When amorphous Hf0.57Si0.35Sr0.08O1.92 is calculated with r2SCAN+rVV10 (remark: a learned potential made the glass), the harmonic cV at 500 K is 0.417 kJ/(kg K) and the harmonic cV at 600 K is 0.436 kJ/(kg K).

We ran r2SCAN+rVV10 on amorphous Si50La21B19Ge10 oxide (remark: a learned potential made the glass) and found that its harmonic cV at 100 K is 0.225 kJ/(kg K), its harmonic cV at 150 K is 0.331 kJ/(kg K), its harmonic cV at 200 K is 0.416 kJ/(kg K), its harmonic cV at 250 K is 0.487 kJ/(kg K), its harmonic cV at 300 K is 0.545 kJ/(kg K) and its harmonic cV at 400 K is 0.632 kJ/(kg K).